Computed values

At the r²SCAN level, Ga3Sc5N8 (space group #65) shows a unit-cell volume of 346.2 Å³ and a number of formula units Z of 2. At the r²SCAN level, Na3Pd (space group Fm-3m) shows a conventional cell volume of 365.0 Å³, a number of formula units Z of 4 and a volume per atom of 22.81 Å³. At the PBE+U level, CoPdRbF5 (space group #74) shows a unit cell volume (Z = 4) of 539.2 Å³ and a volume per atom of 16.85 Å³. At the r2SCAN+D3(BJ) level, AlAuClBr3 (space group #1) shows a cell volume (6 atoms) of 185.9 Å³. At the HSEsol level, TeO2 (space group P212121) shows a cell volume V (Z = 4) of 183.1 Å³ and a volume per atom of 15.26 Å³. According to GGA-PBEsol, In2Al5As6Bi (space group R3m) has a cell volume (hexagonal axes) of 1064 Å³, a number of formula units Z of 3 and a volume per atom of 25.32 Å³. According to GGA-PBEsol, Nb4Si4Bi3Sb (space group I4mm) has a unit-cell volume (Z = 2) of 451.2 Å³. At the SevenNet-l3i5 (machine-learned potential) level, AlSrF6 (space group #225) shows a volume of the unit cell of 603.9 Å³ and a number of formula units Z of 4.